Crystal; Symmetry; System; Functional; Remark; Result
CoRh4Zn2Ge; No. 123; -; r2SCAN; -; "imaginary part of the interband dielectric function at 0.5 eV 29; imaginary part of the interband dielectric function at 0.75 eV 26; imaginary part of the interband dielectric function at 1 eV 38; imaginary part of the interband dielectric function at 1.25 eV 31; imaginary part of the interband dielectric function at 1.5 eV 26; imaginary part of the interband dielectric function at 2 eV 25"
YScSe3; No. 12; Sc_i; r2SCAN+rVV10 with HSE06 band edges; further charges may be stable; "(+2/+3) defect level above the top of the valence band 1.26 eV; (+2/+3) defect level below the bottom of the conduction band 0.18 eV"